DFT results

At the G0W0@r2SCAN, with the vacuum from r2SCAN level, the (0001) surface plane of potassium tellurite [#147] shows a surface electron affinity χ at the G_0W_0 level of -0.46 eV and a surface ionisation potential of the most stable crystal face from one-shot GW of 5.75 eV.